Computed values

rev-vdW-DF2 gives Cu2Se3 (Cmcm) (+2.4% biaxial (010) strain at constant perpendicular cell length) a density of states within about 0.2 eV of the Fermi level of 0.509 states/eV per atom, an energy relative to the unstrained cell of 4.393 meV/atom and a mean in-plane stress, positive in tension of 1.879 GPa. r2SCAN predicts that the (10-10) surface of Hf2ZrC3 (P-3m1) (ending in C (out of HfC) over Hf (out of HfC) and ZrC) has a tensile surface stress averaged over directions of -0.4 N/m. r2SCAN predicts that Nb6GaBi (Pm-3) has a density of states within about 0.2 eV of the Fermi level of 1.330 states/eV per atom. r2SCAN predicts that SrPd3AuIn (P-6m2) has an interband ε2 (3 eV) of 8.4 and an interband ε2 (5 eV) of 4.9. PBEsol+DMFT at 300 K with a fixed double counting predicts that FeCoB2 (Pmc21) (double counting: fixed, bands: pbesol, kelvin: 300) has a magnetic ions' share of the states at the poorer edge of the gap by DMFT, taken as 0 if there is no gap or a wide band sets it of 0.00 %. r2SCAN gives Y3PdAl5 (P-62m) a mean interband ε2 from 800 to 2500 nm of 26. r2SCAN with the coupling to phonons predicts that Sc4SiS2 (Cmc21) has a Sommerfeld coefficient γ in r2SCAN, with any correction for spin-orbit coupling of 14.90 mJ/(mol K²). PBEsol predicts that Ca2BiS (R-3m) has a volume of 27 Å³ per atom. perturbation theory (r2SCAN) predicts that Li3Zr4Ni4In3Pb (R3m) (temperature: 300, bands: hse06, carriers: electrons, doping: 19) has an electronic permittivity, as AMSET was given it of 22.8. r2SCAN predicts that Rb2Au2Pb (C2/c) has a field gradient Vzz (Rb) of 5.71 ×10²¹ V/m², a field gradient's asymmetry (Rb) of 0.93, a quadrupole coupling size (Rb) of 18.4 MHz, a highest NQR line (Rb) of 10.5 MHz, a field gradient Vzz (Pb) of 34.3 ×10²¹ V/m² and a field gradient's asymmetry (Pb) of 0.33. HSE06 gives Cs2Rh2NiS4 (Fmmm) a net moment of 0.2 μB per atom. PBEsol gives the (11-20) surface of BaAg2Al (R-3m) (11.4 Å film) a surface energy of 0.9 J/m². r2SCAN gives SrPd2Ga2 (P4/nmm) an interband ε2 (0.5 eV) of 95, an interband ε2 (0.75 eV) of 64, an interband ε2 (1 eV) of 34, an interband ε2 (1.25 eV) of 25, an interband ε2 (1.5 eV) of 20 and an interband ε2 (2 eV) of 8.9. r2SCAN with HSE06 band edges predicts that interstitial Ba in BaGaSnH (P3m1) (in equilibrium with the phases into which the crystal would decompose) (remark: further charges may be stable) has a formation energy with Fermi level in mid gap of 5.09 eV. HSE06 gives Pd2AgZn6 (P-62m) a density of states within about 0.2 eV of the Fermi level of 0.234 states/eV per atom. HSE06 + SOC gives conduction-band electrons in Sr3MoO6 (C2/m) a highest power factor over relaxation time (with a coefficient of at least 100 microvolt per K, 300 K) of 14 ×10¹⁰ W/(m K² s). HSE06 predicts that Na2Sr3(O2)4 (C2/c) has a net moment of 0.0 μB per atom. MACE-MPA-0+D3(BJ) (machine-learned potential) gives CsSbO2 (C2/c) (remark: doubtful: it relaxed to a cell whose proportions differ from the given one's by over 8%) a volume of 23 Å³ per atom. r2SCAN+rVV10 with HSE06 band edges gives a selenium vacancy defect (Vac_Se) in Ge2As2Se5 (P-3m1) (Wyckoff position 2d (1/3, 2/3, 0.41)) (remark: further charges may be stable; By its imaginary polar vibration the perfect crystal would distort at 0 K, and these numbers are for the undistorted form) a transition level above valence band (+2/0) of 0.21 eV and a transition level below conduction band (+2/0) of 0.53 eV. r2SCAN predicts that La2ScMg5 (I4/mmm) has a width of hyperbolic range of 0.00 eV and a mean interband ε2 from 800 to 2500 nm of 42. GW (G0W0 from r2SCAN) gives Cs2Pd3Se4 (Fmmm) (start: r²SCAN) a calculated band gap of 2.0 eV. r2SCAN gives La2Pd2Sb (P4/mbm) a mean interband ε2 from 800 to 2500 nm of 27. HSE06 gives a (110)-oriented surface of Zn3Ta2O8 (C2/c) (terminated by 2 O over Zn, from the bulk band edges) a surface electron affinity of 3.0 eV. SevenNet-0 (machine-learned potential) predicts that AgIBr6 (Fm-3m) has a volume of 42 Å³ per atom. r2SCAN+U gives MgCoO2 (P21/m) (600 K) a cubic forces at classical thermal displacements percent of harmonic of 22 and a four phonon percent of heat carrying phonons scattering of 10. r2SCAN+rVV10 with HSE06 band edges predicts that the Pd5B2 (100)/PbF2 (111) contact (remark: this method failed a lab check: a barrier's change between two metals on one substrate) has a hole barrier of 3.46 eV. r2SCAN gives Ba2Pd6GaSi (C2/m) (remark: metallic, and in good metals electrons carry most of the heat) a bulk over shear modulus of 3.53, a longitudinal sound speed of 3.87 km/s, a transverse sound speed of 1.75 km/s, a mean sound speed of 1.98 km/s, a Debye temperature of 212 K and a minimum lattice thermal conductivity of 0.53 W/(m K). r2SCAN predicts that Th5Sn3 (P63/mcm) has a unscreened plasma energy of free electrons of 2.82 eV, a least unscreened plasma energy over polarisations of 2.31 eV, a lowest plasmon of 14.37 eV, a plasmonic quality −ε1/ε2 at 633 nm of 0.07, a sunlight absorbed by an opaque piece of 42 % and a daylight through a 10 nm film of 21 %. r2SCAN shifted to the HSE06 gap predicts that ZrTiO4 (Cmmm) has a refractive index at long wavelengths of 2.25, an electronic permittivity of 5.05, a refractive index at 589 nm of 2.33, a birefringence at long wavelengths of 0.174, a birefringence at 589 nm of 0.189 and a Abbe number of 22. When ZrTiO4 (Pbcn) is measured, the refractive index is 2.2 (film, at 500 nm). HSE06 predicts that an indium dopant on an aluminum site (In_Al) (3-fold site) in IrAl3 (P63/mmc) (x_In = 4.17%) has a density of states within about 0.4 eV of the Fermi level of 0.162 states/eV per atom. r2SCAN + SOC predicts that Ca4HgBr8 (C2/m) has a r2SCAN gap with the coupling of 3.83 eV. r2SCAN+U predicts that Na3Y2CrO6 (C2/m) has a mean Bader charge (Na) of 0.86 e, a mean Bader charge (Y) of 2.15 e, a mean Bader charge (Cr) of 1.81 e and a mean Bader charge (O) of -1.45 e.